Computed values

Task: estimate the r2SCAN+D3(BJ) result for SbSeCl [C2/m, no. 12] (+3% (100) biaxial strain).
Answer: lowest optical-branch frequency at the BZ center (negative for an imaginary mode) -52.98 cm-1

Task: estimate the MACE-MPA-0 (machine-learned potential) result for InHg₂CuS₄ [Cm, no. 8].
Answer: lowest optical-branch frequency at the BZ center (negative for an imaginary mode) 27.17 cm-1

Task: estimate the PBEsol result for TlK₂CsCl₄ [P2/m, no. 10] (+0.8% (001) biaxial strain).
Answer: lowest optical-branch frequency at the BZ center (negative for an imaginary mode) 31.04 cm-1, mean electronic dielectric constant ε∞ 2.831 and orientationally averaged refractive index in the long-wavelength limit 1.683

Task: estimate the PBEsol result for SnTe₃ [P4/mmm, no. 123].
Answer: lowest optical-branch frequency at the BZ center (negative for an imaginary mode) 40.06 cm-1

Q: What does r2SCAN give for rock-salt calcium oxide [Fm-3m, no. 225] (-1% (111) biaxial strain)?
A: The lowest optical-branch frequency at the BZ center (negative for an imaginary mode) is 301.2 cm-1.

Q: What does r2SCAN give for PbGe₂Si₂ [Imm2, no. 44]?
A: The lowest optical-branch frequency at the BZ center (negative for an imaginary mode) is 36.76 cm-1.

Q: What does GFN1-xTB (tight binding) give for Ge₇Si [Cm, no. 8] (shear strain of +2.25% between the [100] and [010] directions)?
A: The lowest optical-branch frequency at the BZ center (negative for an imaginary mode) is 51.93 cm-1.

Task: estimate the r2SCAN result for RuMn₂Si [F-43m, no. 216] (remark: doubtful: the run may have ended in a false, metastable or unconverged electronic or spin state).
Answer: lowest optical-branch frequency at the BZ center (negative for an imaginary mode) 179.7 cm-1

Q: What does r2SCAN give for Co₂La₂O₃S₂ [I4/mmm, no. 139] (remark: not the ground state)?
A: The lowest optical-branch frequency at the BZ center (negative for an imaginary mode) is 70.16 cm-1.

Q: What does PBEsol give for Ga₂Zn₂Y [I4/mmm, no. 139]?
A: The lowest optical-branch frequency at the BZ center (negative for an imaginary mode) is 76.08 cm-1, the phonon-limited basal-plane resistivity at room temperature is 11.96 uOhm cm, the ρph(300 K) along c is 24.37 uOhm cm, the electron-phonon mass enhancement parameter λ is 0.337 and the average distance an electron travels between collisions at room temperature is 11.61 nm.

Q: What does optB88-vdW give for NaMgBiO4 [I-4] (at 20 GPa)?
A: The lowest optical-branch frequency at the BZ center (negative for an imaginary mode) is 59.75 cm-1.

Q: What does r2SCAN give for In₇As₂Sb₅ [R3m, no. 160] (uniaxial [11-20] strain of +1.5%)?
A: The lowest optical-branch frequency at the BZ center (negative for an imaginary mode) is 21.19 cm-1.

Task: estimate the r2SCAN result for Ge₃Sn₂S₃Se₂ [R3m, no. 160] (at 2 GPa).
Answer: lowest optical-branch frequency at the BZ center (negative for an imaginary mode) 40.85 cm-1

Task: estimate the SevenNet-l3i5 (machine-learned potential) result for Ga₂Zn₂YNa [P-3m1, no. 164].
Answer: lowest optical-branch frequency at the BZ center (negative for an imaginary mode) 84.89 cm-1

Q: What does HSE06 give for Al₂Ti₆N [Fm-3m, no. 225]?
A: The lowest optical-branch frequency at the BZ center (negative for an imaginary mode) is -152.0 cm-1.

Q: What does r2SCAN give for Zn6S5Te [Cm] (+2% uniaxial strain along [010], other dimensions held)?
A: The lowest optical-branch frequency at the BZ center (negative for an imaginary mode) is 50.31 cm-1.

Q: What does r2SCAN give for NbTa₂AsB₂ [Amm2, no. 38]?
A: The lowest optical-branch frequency at the BZ center (negative for an imaginary mode) is 72.32 cm-1.

Q: What does MACE-MPA-0 (machine-learned potential) give for Hf2TiNbN4 [P3m1]?
A: The lowest optical-branch frequency at the BZ center (negative for an imaginary mode) is 96.23 cm-1.

Q: What does PBEsol give for matlockite-type BaFBr?
A: The lowest optical-branch frequency at the BZ center (negative for an imaginary mode) is 73.54 cm-1, the directionally averaged lattice thermal conductivity κL at room temperature is 2.295 W/(m·K), the phonon thermal conductivity κph in the plane normal to c at room temperature is 2.538 W/(m·K), the c-axis component of the lattice thermal conductivity tensor at room temperature is 1.809 W/(m·K) and the average κL at room temperature (isotopically pure) is 2.309 W/(m·K).

Q: What does rVV10 give for ZrHf2S2Se4 [P3m1]?
A: The lowest optical-branch frequency at the BZ center (negative for an imaginary mode) is 18.29 cm-1.

Q: What does r2SCAN give for InGa5Bi6 [P3m1] (at 2 GPa)?
A: The lowest optical-branch frequency at the BZ center (negative for an imaginary mode) is 19.22 cm-1.

Task: estimate the PBEsol result for AgCuFr₂O₄ [Amm2, no. 38] (uniaxial [100] strain of +3%).
Answer: lowest optical-branch frequency at the BZ center (negative for an imaginary mode) 41.61 cm-1

Q: What does PBEsol+U give for AgZnPO4 [I-4] (+0.8% biaxial strain in the (001) plane)?
A: The lowest optical-branch frequency at the BZ center (negative for an imaginary mode) is 69.19 cm-1, the mean electronic dielectric constant ε∞ is 3.156, the orientationally averaged refractive index in the long-wavelength limit is 1.777 and the birefringence Δn (ne − no) is -0.018.

Task: estimate the PBEsol result for AlMoNbTi [P4mm, no. 99].
Answer: lowest optical-branch frequency at the BZ center (negative for an imaginary mode) 156.4 cm-1, phonon-limited basal-plane resistivity at room temperature 21.28 uOhm cm, ρph(300 K) along c 29.27 uOhm cm, electron-phonon mass enhancement parameter λ 0.201 and average distance an electron travels between collisions at room temperature 10.45 nm

Task: estimate the LDA result for AgRbBr₂ [R-3m, no. 166].
Answer: lowest optical-branch frequency at the BZ center (negative for an imaginary mode) 65.61 cm-1, mean electronic dielectric constant ε∞ 4.084, orientationally averaged refractive index in the long-wavelength limit 2.021 and birefringence Δn (ne − no) -0.123

Q: What does SevenNet-0 (machine-learned potential) give for ZnBeGeSiAs₄ [I-4, no. 82]?
A: The lowest optical-branch frequency at the BZ center (negative for an imaginary mode) is 73.37 cm-1.

Q: What does r2SCAN give for cubic AlLiK₂H₆ (-0.8% (001) biaxial strain)?
A: The lowest optical-branch frequency at the BZ center (negative for an imaginary mode) is 154.5 cm-1, the mean electronic dielectric constant ε∞ is 3.271, the orientationally averaged refractive index in the long-wavelength limit is 1.809 and the birefringence Δn (ne − no) is 0.007.

Q: What does vdW-DF3-opt1 give for HgSrAsI [R-3m, no. 166]?
A: The lowest optical-branch frequency at the BZ center (negative for an imaginary mode) is 13.36 cm-1.

Task: estimate the PBEsol result for silver tetracyanoborate [P-43m, no. 215] (uniaxial [001] strain of -3%).
Answer: lowest optical-branch frequency at the BZ center (negative for an imaginary mode) 52.24 cm-1, mean electronic dielectric constant ε∞ 2.639, orientationally averaged refractive index in the long-wavelength limit 1.624 and birefringence Δn (ne − no) -0.022

Q: What does PBEsol give for SiC₂N₄ [Pn-3m, no. 224] (at 1 GPa)?
A: The lowest optical-branch frequency at the BZ center (negative for an imaginary mode) is -80.20 cm-1, the mean electronic dielectric constant ε∞ is 2.614, the orientationally averaged refractive index in the long-wavelength limit is 1.617 and the birefringence Δn (ne − no) is 0.000.

Task: estimate the PBEsol result for In₅AuBa [P4/mmm, no. 123].
Answer: lowest optical-branch frequency at the BZ center (negative for an imaginary mode) 43.82 cm-1, phonon-limited basal-plane resistivity at room temperature 27.32 uOhm cm, ρph(300 K) along c 39.80 uOhm cm, electron-phonon mass enhancement parameter λ 0.777 and average distance an electron travels between collisions at room temperature 5.341 nm

Task: estimate the MACE-MPA-0 (machine-learned potential) result for Ga4AlAs5 [I-4].
Answer: lowest optical-branch frequency at the BZ center (negative for an imaginary mode) 86.19 cm-1